Calculations on LaRh6Si4 (P-6m2) with r2SCAN meta-GGA yield a cell volume V (11 atoms) of 162.4 Å³. Calculations on V3Pt5 (P4/mmm) with vdW-DF3-opt1 yield a cell volume V of 113.7 Å³ and a number of atoms in the cell of 8. Calculations on RbLi2BrCl2 (Immm) with DFT-LDA yield a cell volume V (Z = 2) of 268.4 Å³. With r2SCAN meta-GGA, we obtain for LaCo2Ge2 (I4/mmm) a cell volume V (Z = 2) of 173.4 Å³. With PET-OMat-S (machine-learned potential), we obtain for TiMoSi6C8 (R3m) a cell volume V (hexagonal axes) of 533.8 Å³, a number of atoms in the cell of 48 and a volume per atom of 11.12 Å³. With r2SCAN meta-GGA, we obtain for Rb2K2HgP2 (R-3m) a cell volume V (hexagonal axes, Z = 3) of 800.2 Å³. With r2SCAN+rVV10, we obtain for Rb4PtP2 (R-3m) a cell volume V (hexagonal axes, Z = 3) of 773.9 Å³ and a volume per atom of 36.85 Å³. With DFT-LDA, we obtain for Re3Pt (Pm-3m) a cell volume V of 57.60 Å³ and a number of atoms in the cell of 4. With r2SCAN meta-GGA, we obtain for SnSi2CGe2 (P3m1) a cell volume V of 116.8 Å³ and a number of formula units Z of 1. With r2SCAN meta-GGA, we obtain for Th(BH4)3 (Fm-3c) a cell volume V of 1512 Å³, a number of formula units Z of 8 and a volume per atom of 11.81 Å³. Calculations on IrPt (Pmma) with HSE06 hybrid DFT yield a cell volume V (4 atoms) of 58.59 Å³. With r2SCAN meta-GGA, we obtain for Ba2RuZnO6 (Fm-3m) (remark: not the ground state) a cell volume V (40 atoms) of 525.1 Å³. Calculations on C54 TiGe2 with r2SCAN meta-GGA yield a cell volume V (24 atoms) of 380.2 Å³. Calculations on Ta3VC4 (C2/m) with GGA-PBE yield a cell volume V of 172.2 Å³ and a number of formula units Z of 2. With GGA-PBEsol, we obtain for Cu3Mo13 (Amm2) a cell volume V (Z = 2) of 471.9 Å³. Calculations on PbCdS2 (P-6m2) with rev-vdW-DF2 yield a cell volume V of 251.7 Å³ and a number of formula units Z of 2. Calculations on In2AsSb (P-4m2) with PET-OMat-S (machine-learned potential) yield a cell volume V of 132.1 Å³, a number of formula units Z of 1 and a volume per atom of 33.03 Å³. With r2SCAN meta-GGA, we obtain for KCr2O3 (R-3m) a cell volume V (hexagonal axes, 36 atoms) of 423.0 Å³. With r2SCAN meta-GGA, we obtain for NaLiCuF6 (P312) a cell volume V (9 atoms) of 105.7 Å³. Calculations on HfPtS2Se2 (P2/m) with MACE-MPA-0+D3(BJ) (machine-learned potential) yield a cell volume V of 129.3 Å³ and a number of atoms in the cell of 6. With r2SCAN meta-GGA, we obtain for KPt4P (P4/nbm) a cell volume V of 241.4 Å³ and a number of atoms in the cell of 12. With rev-vdW-DF2, we obtain for BSe (R-3m) a cell volume V (hexagonal axes) of 196.7 Å³, a number of atoms in the cell of 12 and a volume per atom of 16.39 Å³. Calculations on NiAs-type MoN (P6_3/mmc) with GGA-PBE yield a cell volume V of 40.19 Å³ and a number of atoms in the cell of 4. Calculations on TmTi3Bi4 (Fmmm) with r2SCAN meta-GGA yield a cell volume V of 1494 Å³ and a number of formula units Z of 8. Calculations on K2Na2OCl2 (I4/mmm) with SevenNet-l3i5 (machine-learned potential) yield a cell volume V of 392.0 Å³ and a number of atoms in the cell of 14. With HSE06 hybrid DFT, we obtain for ZrAg4 (I4/m) a cell volume V (10 atoms) of 181.6 Å³. With SCAN, we obtain for cubic perovskite SrHfO3 a cell volume V (Z = 1) of 69.40 Å³ and a volume per atom of 13.88 Å³. With r2SCAN+rVV10, we obtain for Zn5Sb2Br4 (C2) a cell volume V (22 atoms) of 622.4 Å³. Calculations on GeSi5 (Cmc2_1) with GGA-PBEsol yield a cell volume V (24 atoms) of 527.2 Å³. With r2SCAN+rVV10, we obtain for C6H15N3O7 (C2/c) a cell volume V of 990.8 Å³, a number of formula units Z of 4 and a volume per atom of 7.990 Å³. With PET-OMat-S (machine-learned potential), we obtain for NbB (I4_1/amd) a cell volume V of 185.1 Å³ and a number of atoms in the cell of 16. Calculations on Zn2IBr5 (C2) with r2SCANh yield a cell volume V (16 atoms) of 560.2 Å³.